First-principles data

We ran vdW-DF2 on Ta7Fe (space group I4/mmm) and found that its unit-cell volume (Z = 2) is 292.4 Å³.
We ran DFT (r2SCAN) on BiMn2F9 (space group P-3m1) and found that its volume of the unit cell (12 atoms) is 200.1 Å³.
When GaB4As3PSb (space group P1) is calculated with SevenNet-l3i5 (machine-learned potential), the unit cell volume is 155.8 Å³ and the number of formula units Z is 1.
When SbSiTe3 (space group P-31c) is calculated with HSE06+D3, the conventional cell volume is 596.2 Å³ and the number of atoms in the cell is 20.
We ran DFT-PBE on Au (space group Im-3m) and found that its unit cell volume (2 atoms) is 35.91 Å³.
When Sc3PtNi2 (space group P4/mmm) is calculated with rev-vdW-DF2, the unit cell volume is 97.52 Å³, the number of atoms in the cell is 6 and the volume per atom is 16.25 Å³.
When Sc4PtNi2Sn (space group R-3m) is calculated with vdW-DF-cx, the unit cell volume (hexagonal axes, 24 atoms) is 421.0 Å³.
We ran r2SCAN+rVV10 on NaCl-type ScBi and found that its unit-cell volume is 214.2 Å³ and its number of atoms in the cell is 8.